First-principles data

CaLa2TiO6 in #146 / DFT (PBEsol) (remark: doubtful) / electron effective mass: 2.70 m_e
RbTlGeSe2S in #12 / r2SCAN+rVV10 / electron effective mass: 1.10 m_e
Na3Pm2AcSe6 in #12 / r2SCAN+rVV10 / electron effective mass: 0.52 m_e
ordered CuIn0.5Al0.5Se0.5S1.5 in #1 / HISS / electron effective mass: 0.22 m_e